| formula | space group | case | functional | remark | result |
|---|---|---|---|---|---|
| TiS2(0001) [P-3m1] deposited on MnPS3(001) [C2/m] | - | - | r2SCAN+rVV10 with HSE06 band edges | - | valence band offset E_v(film) − E_v(substrate) 0.58 eV; conduction band offset E_c(film) − E_c(substrate) -1.80 eV |
| tetradymite (Bi14Te13S8) | R-3 | - | r2SCAN+rVV10 | - | B/G ratio 1.67; longitudinal sound velocity 2.71 km/s; shear sound velocity 1.56 km/s; Debye sound velocity v_D 1.74 km/s; Θ_D 163 K; glass limit of κ_lat 0.32 W/mK |
| Ru3Pt (0001) | R-3m | - | DFT (r2SCAN) | on (0001), next to Pt | ΔE‡_diss from H2O(g) (r²SCAN) 1.07 eV; dissociation barrier of adsorbed H2O (r2SCAN) 1.33 eV; E_TS(H2O dissociation, r²SCAN) 1.07 eV; E_FS(H2O dissociation, adjacent fragments, r²SCAN) 0.87 eV |
| Hg4SnGe3S4 | P3m1 | - | PET-OMAD-S (machine-learned potential) | doubtful: it relaxed to a cell whose proportions differ from the given one's by over 8% | Hill shear modulus 8.78 GPa; Young's modulus E in the Hill approximation 23.95 GPa; elastic tensor component C11 56.12 GPa; elastic tensor component C12 23.23 GPa; elastic tensor component C13 25.64 GPa; elastic tensor component C33 26.84 GPa |
| RbNaAgH3 | P21/m | - | DFT (r2SCAN) | - | E_hull 63 meV/atom; E_coh 2.07 eV per atom; mass density 3.14 g cm⁻³ |
| Ti3Cu4 | I4/mmm | (001) plane strained biaxially by +2% | PET-OMat-S (machine-learned potential) | - | lowest zone-centre optic mode frequency (negative when imaginary) 107.8 1/cm |
| Ba2SrLa3N3O3 | Cm | - | hybrid DFT (HSE06) | - | theoretical bandgap 2.23 eV |
| Sc2Pt2In3Ga | Cm | - | DFT (r2SCAN) | - | volume-normalised absorption cross-section of a small spherical particle in water over 400–700 nm 15 μm²/μm³; volume-normalised absorption cross-section of a small spherical particle in water over 700–1350 nm 5.1 μm²/μm³ |